Y2ZnGe2 [P4/mbm]; DFT (r2SCAN); magnetic moment per formula unit: 0.00 μB
LiMn4O8 [Pm]; r2SCAN+U; magnetic moment per formula unit: 0.00 μB
CoNi14Ga [Amm2]; DFT (r2SCAN); magnetic moment per formula unit: 10.89 μB
TaMnGe [Pnma]; DFT (r2SCAN); magnetic moment per formula unit: 2.16 μB
CaSn2 [R-3m]; DFT-PBEsol; magnetic moment per formula unit: 0.00 μB
CuNbF6 [P-31c]; DFT (r2SCAN); magnetic moment per formula unit: 0.00 μB
K3Co2O3(PO4) [P1]; DFT-PBE; magnetic moment per formula unit: 0.00 μB
Na3RhF7 [Cm]; DFT (r2SCAN); magnetic moment per formula unit: 1.00 μB
MgGa3Ru4(BO3)8 [R-3]; DFT (r2SCAN); magnetic moment per formula unit: 5.00 μB
CrTeBr [P-1]; rVV10 (remark: another spin order may be lower); magnetic moment per formula unit: 3.0 μB
LiCoF4 [Cc]; DFT (r2SCAN); magnetic moment per formula unit: 0.00 μB
RbNaO [P4/nmm]; r2SCAN+rVV10; magnetic moment per formula unit: 0.00 μB
NpCo2 [Fd-3m]; DFT-PBEsol (remark: doubtful: the run may have ended in a false, metastable or unconverged electronic or spin state); magnetic moment per formula unit: 0.00 μB
CoSnCl4F2 [P-1]; LDA+U (remark: another spin order may be lower); magnetic moment per formula unit: 3.00 μB
SnO2 [P-3m1]; r2SCAN+rVV10; magnetic moment per formula unit: 0.00 μB
Sr4La5C18 [P4/mmm]; DFT (r2SCAN); magnetic moment per formula unit: 0.00 μB
CsNaPuO3 [P21/m]; DFT (r2SCAN); magnetic moment per formula unit: 4.00 μB
CdGa2GeAs4 [Pmn2_1]; r2SCAN+rVV10; magnetic moment per formula unit: 0.00 μB
Ti4Nb2V2Re4Hg3 [Cmmm]; DFT (r2SCAN); magnetic moment per formula unit: 0.00 μB
MoNiCuAl [F-43m]; HLE17 (remark: another spin order may be lower); magnetic moment per formula unit: 1.85 μB
Li7Ag2As3 [I-4m2]; hybrid DFT (HSE06); magnetic moment per formula unit: 0.00 μB
Sr5Mg2 [C2/c]; DFT (r2SCAN); magnetic moment per formula unit: 0.00 μB
SbB3N3Cl3 [P2_1]; r2SCAN+rVV10; magnetic moment per formula unit: 0.00 μB
NaErO2 [C2/c]; DFT (r2SCAN) (remark: 4f moments left out); magnetic moment per formula unit: 0.00 μB